Task: estimate the r2SCAN result for stannite Cu₂FeSnTe₄.
Answer: mean free path above which phonons carry half of the heat at room temperature (Boltzmann transport, r²SCAN) 169.9 nm and r2SCAN BTE 4ph share of heat-carrying phonon scattering at room temperature 18.0 %

Q: What does r2SCAN give for Hg₂CdSe₃ (No. 9)?
A: The mean free path above which phonons carry half of the heat at room temperature (Boltzmann transport, r²SCAN) is 11.8 nm and the r2SCAN BTE 4ph share of heat-carrying phonon scattering at room temperature is 36.3 %.

Task: estimate the r²SCAN+rVV10 result for Tl₂BaSnTe₄ (No. 122).
Answer: mean free path above which phonons carry half of the heat at room temperature (Boltzmann transport, r²SCAN) 17.6 nm and r2SCAN BTE 4ph share of heat-carrying phonon scattering at room temperature 10.0 %

Task: estimate the r2SCAN result for TaVO4 (I41md).
Answer: mean free path above which phonons carry half of the heat at room temperature (Boltzmann transport, r²SCAN) 58.8 nm and r2SCAN BTE 4ph share of heat-carrying phonon scattering at room temperature 6.3 %

Q: What does r²SCAN+rVV10 give for Rb₂NpO₄ (No. 139)?
A: The mean free path above which phonons carry half of the heat at room temperature (Boltzmann transport, r²SCAN) is 11.0 nm and the r2SCAN BTE 4ph share of heat-carrying phonon scattering at room temperature is 12.6 %.

Task: estimate the r2SCAN result for Cu₂CdSnSe₃S (No. 8).
Answer: mean free path above which phonons carry half of the heat at room temperature (Boltzmann transport, r²SCAN) 203.0 nm and r2SCAN BTE 4ph share of heat-carrying phonon scattering at room temperature 18.3 %

Q: What does r2SCAN give for Sr₄RuO₆ (No. 167)?
A: The mean free path above which phonons carry half of the heat at room temperature (Boltzmann transport, r²SCAN) is 27.3 nm and the r2SCAN BTE 4ph share of heat-carrying phonon scattering at room temperature is 5.0 %.